Computed values

Sc2In3AlN6 (Cm)
functional: N12-SX
calculated widest gap near the Fermi level: 2.479 eV
calculated gap between filled and empty levels: 2.479 eV

hexagonal GaO3Y (P63cm), Y-site Hf (HfY) (site 1 of 2), on 1 of 6 sublattice sites
functional: HSE
calculated widest gap near the Fermi level: 4.167 eV
calculated gap between filled and empty levels: 0.000 eV

ferroelectric lithium niobate, Li-site Cu (CuLi), dopant: Cu, 12.5%
functional: r²SCAN
calculated widest gap near the Fermi level: 1.622 eV
calculated gap between filled and empty levels: 1.622 eV
measured: undoped LiNbO3 (R3c): optical gap = 3.81 eV (powder, direct allowed Tauc fit, UV-Visible Tauc plot)

Cs3MnO3 (P1)
functional: HSE
calculated widest gap near the Fermi level: 3.001 eV
calculated gap between filled and empty levels: 3.001 eV
largest spin moment on one atom: 3.294 μB